First-principles data

We ran optB86b-vdW on Ba₄Zn₃Bi₃ [Cm, No. 8] (remark: doubtful: it includes the strain energy of another functional's geometry) and found that its energy of formation is -0.53 eV/atom. We ran r2SCAN on CoCuP [P4/nmm] and found that its reflectance (450 nm) is 40 %, its reflectance (550 nm) is 46 %, its reflectance (633 nm) is 55 % and its reflectance (650 nm) is 56 %. We ran r2SCAN on the (100) facet of ordered Mn₂Ga₀.₅Al₂.₅ [C2/m, No. 12] (11.8 Å film) and found that its density of states within about 0.2 eV of the Fermi level is 0.522 states/eV per atom, its spin polarisation near the Fermi level is -30.21 % and its largest spin moment on one atom is 4.058 μB. We ran r2SCAN on ordered AlSb₀.₁₂₅As₀.₈₇₅ [F-43m, No. 216] and found that its elastic constant (C11) is 111 GPa, its elastic constant (C12) is 52.7 GPa and its elastic constant (C44) is 55.2 GPa. When Sc₂ZrNi₃ [Cmmm, No. 65] is calculated with r2SCAN, the elastic constant (C44) is 44.9 GPa, the elastic constant (C55) is 47.5 GPa and the elastic constant (C66) is 47.8 GPa. We ran LDA on Pt4S [P-421c] (remark: doubtful: the average over energy may be far from the value at the Fermi level itself, and can even change the other way) and found that its density of states within about 0.2 eV of the Fermi level is 0.526 states/eV per atom. We ran r2SCAN+rVV10 with HSE06 band edges on a cadmium vacancy (VCd) in ordered Mg₀.₇₅Cd₀.₂₅Te [P-4m2, No. 115] (remark: further charges may be stable) and found that its emission width at 300 K (electron capture at charge -1) is 0.35 eV. We ran r2SCAN+rVV10 on amorphous Ge18Ga16Te66 (remark: a learned potential made the glass; this method failed its lab check; its conductivities tend to be low) and found that its Allen-Feldman thermal conductivity at 300 K is 0.135 W/(m K) and its thermal diffusivity at 300 K is 0.112 mm²/s.